Q: What does r²SCAN+SOC give for holes in Zn2SnO4 in P4122?
A: The 600 K Seebeck coefficient when doped to 1e+18 carriers per cubic centimeter is 850 uV/K, the 600 K Seebeck coefficient when doped to 1e+19 carriers per cubic centimeter is 652 uV/K, the 600 K Seebeck coefficient when doped to 1e+20 carriers per cubic centimeter is 454 uV/K and the 600 K Seebeck coefficient when doped to 1e+21 carriers per cubic centimeter is 256 uV/K.

Q: What does HSE06+SOC give for hole transport in HgBeS2 in I-42d, No. 122?
A: The 600 K Seebeck coefficient when doped to 1e+18 carriers per cubic centimeter is 687 uV/K, the 600 K Seebeck coefficient when doped to 1e+19 carriers per cubic centimeter is 490 uV/K, the 600 K Seebeck coefficient when doped to 1e+20 carriers per cubic centimeter is 300 uV/K and the 600 K Seebeck coefficient when doped to 1e+21 carriers per cubic centimeter is 141 uV/K.

Q: What does r²SCAN+SOC give for holes in Sn2P2S6 in R-3?
A: The 600 K Seebeck coefficient when doped to 1e+18 carriers per cubic centimeter is 704 uV/K, the 600 K Seebeck coefficient when doped to 1e+19 carriers per cubic centimeter is 506 uV/K, the 600 K Seebeck coefficient when doped to 1e+20 carriers per cubic centimeter is 309 uV/K and the 600 K Seebeck coefficient when doped to 1e+21 carriers per cubic centimeter is 125 uV/K.

Q: What does HSE06+SOC give for electrons in the conduction band of TiSi2-type RuAl2?
A: The 600 K Seebeck coefficient when doped to 1e+18 carriers per cubic centimeter is -493 uV/K, the 600 K Seebeck coefficient when doped to 1e+19 carriers per cubic centimeter is -522 uV/K, the 600 K Seebeck coefficient when doped to 1e+20 carriers per cubic centimeter is -331 uV/K and the 600 K Seebeck coefficient when doped to 1e+21 carriers per cubic centimeter is -164 uV/K.

Q: What does r²SCAN+SOC give for electrons in L-SbOF in Pnma?
A: The 600 K Seebeck coefficient when doped to 1e+18 carriers per cubic centimeter is -641 uV/K, the 600 K Seebeck coefficient when doped to 1e+19 carriers per cubic centimeter is -443 uV/K, the 600 K Seebeck coefficient when doped to 1e+20 carriers per cubic centimeter is -252 uV/K and the 600 K Seebeck coefficient when doped to 1e+21 carriers per cubic centimeter is -102 uV/K.

Q: What does r²SCAN+SOC give for hole transport in SrCaSn2Te4 in P2/m, No. 10?
A: The 600 K Seebeck coefficient when doped to 1e+18 carriers per cubic centimeter is 442 uV/K, the 600 K Seebeck coefficient when doped to 1e+19 carriers per cubic centimeter is 255 uV/K, the 600 K Seebeck coefficient when doped to 1e+20 carriers per cubic centimeter is 127 uV/K and the 600 K Seebeck coefficient when doped to 1e+21 carriers per cubic centimeter is 61 uV/K.

Q: What does HSE06+SOC give for hole transport in Ba2SrSnS4 in Imma, No. 74?
A: The 600 K Seebeck coefficient when doped to 1e+18 carriers per cubic centimeter is 718 uV/K, the 600 K Seebeck coefficient when doped to 1e+19 carriers per cubic centimeter is 520 uV/K, the 600 K Seebeck coefficient when doped to 1e+20 carriers per cubic centimeter is 324 uV/K and the 600 K Seebeck coefficient when doped to 1e+21 carriers per cubic centimeter is 140 uV/K.

Task: estimate the HSE06+SOC result for electrons in the conduction band of Zn2PdO4 in Imma, No. 74.
Answer: 600 K Seebeck coefficient when doped to 1e+18 carriers per cubic centimeter -571 uV/K, 600 K Seebeck coefficient when doped to 1e+19 carriers per cubic centimeter -379 uV/K, 600 K Seebeck coefficient when doped to 1e+20 carriers per cubic centimeter -222 uV/K and 600 K Seebeck coefficient when doped to 1e+21 carriers per cubic centimeter -111 uV/K